Formula, Space group, Method, Remark, E_form [eV per atom]
tin sesquioxide (Sn2O3), R-3, HSE06+D3, -, -1.52
IrSeTeZr6, P-62c, SOGGA, doubtful: it includes the strain energy of another functional's geometry, -0.80
Fe2GaV3O12, Cmcm, r²SCAN+U, -, -2.13
Sc2NiAg, P4/mmm, PBEsol, -, -0.40
CrRh2, C2/m, PBEsol, -, -0.05
Ca5Zn4, C2/m, r²SCAN, -, -0.20
Ru3ScZr4, P4/mmm, PBEsol, -, -0.43
Hf3P5Ti, Cm, PBEsol, -, -1.06
FrPaAs2, R-3m, r²SCAN+rVV10, -, -0.94
As4Ca3Ni4, Immm, r²SCAN, -, -0.83
Bi2Co, C2/m, r²SCAN+rVV10, -, 0.21
CdMnSSe, Pmm2, PBEsol, -, -0.45